rev-vdW-DF2 predicts that orthorhombic GaAlB2N4 (Imm2, orthorhombic) has a cell volume V of 187.4 Å³ and a number of formula units Z of 2.
BEEF-vdW gives rhombohedral HgAlPSe (R3m, rhombohedral) a unit cell volume (hexagonal axes, Z = 3) of 301.3 Å³.
r2SCAN+rVV10 predicts that monoclinic Zn5S2SeTe2 (Cm, monoclinic) has a unit cell volume (20 atoms) of 464.0 Å³ and a volume per atom of 23.20 Å³.
PET-MAD-S 1.6 (machine-learned potential) predicts that La2Sc2HfZrPt4 (C222) has a unit cell volume of 458.5 Å³, a number of formula units Z of 2 and a volume per atom of 22.92 Å³.
DFT-r2SCAN gives spinel NiFe2O4 a unit cell volume (56 atoms) of 591.9 Å³.
PET-OMat-S+D3(BJ) (machine-learned potential) gives tetragonal BeZnS2 (P-4m2, tetragonal) a cell volume of 66.23 Å³ and a number of atoms in the cell of 4.
DFT-PBEsol gives orthorhombic In3Ga2P4As (Imm2, orthorhombic) a cell volume (20 atoms) of 474.1 Å³ and a volume per atom of 23.71 Å³.
DFT-PBEsol gives orthorhombic BaCu2Si (Pmmn, orthorhombic) a cell volume of 163.5 Å³ and a number of atoms in the cell of 8.
DFT-r2SCAN gives rhombohedral PtAu (R-3m, rhombohedral) a volume of the unit cell (hexagonal axes, 6 atoms) of 98.04 Å³.
DFT-r2SCAN predicts that orthorhombic Sc6Co2Ir (Immm, orthorhombic) has a unit cell volume of 672.5 Å³ and a number of atoms in the cell of 36.
r2SCAN+U gives orthorhombic Co2SiO4 (Pnma, orthorhombic) a volume of the unit cell (Z = 4) of 296.8 Å³.
TM predicts that Pd3Au (Cmmm) has a unit cell volume (Z = 2) of 122.3 Å³.